La₆CoIn₂N in #2
functional: r2SCAN
resistivity × MFP, worst axis: 56.1 ×10⁻¹⁶ Ω m²

Ti4Pt2Cu3 in P-3m1
functional: r2SCAN
resistivity × MFP, worst axis: 26.9 ×10⁻¹⁶ Ω m²

Mo₂CrGe in #131
functional: r2SCAN
resistivity × MFP, worst axis: 12.1 ×10⁻¹⁶ Ω m²

BaIn₆Ga₂ in #123
functional: r2SCAN
resistivity × MFP, worst axis: 21.7 ×10⁻¹⁶ Ω m²

Pd₆Cu₅Ge in #65
functional: r2SCAN
resistivity × MFP, worst axis: 20.6 ×10⁻¹⁶ Ω m²

CeRu₂Ge₂ in #139
functional: r2SCAN
resistivity × MFP, worst axis: 31.8 ×10⁻¹⁶ Ω m²
spin polarization of the current: -29 %

MgCoP in #62
functional: r2SCAN
resistivity × MFP, worst axis: 55.8 ×10⁻¹⁶ Ω m²

Fe₄GaAl₃ in #47
functional: r2SCAN
resistivity × MFP, worst axis: 45.0 ×10⁻¹⁶ Ω m²